According to r²SCAN+rVV10, AgSc(SO4)2 in #12 has a heat of formation of -1.90 eV/atom.